Q: What does HSE06 give for a neutral Ag-on-In antisite in SrAg2InGa (space group Imm2) (25-atom cell)?
A: The electronic DOS in a window of about ±0.4 eV centered on the Fermi energy is 0.399 states/eV per atom.